Q: What does DFT (r2SCAN) give for GdRuGe (Pnma)?
A: The closest Ru–Ge contact distance is 2.51 Å and the closest Gd–Ru contact distance is 2.95 Å.